Calculated properties

- monoclinic Ce5CmP6 (C2/m, monoclinic): r2SCAN+rVV10 total magnetic moment 2.68 μB per formula unit, saturation magnetization 0.10 T, degree of spin polarisation at the Fermi energy -85 %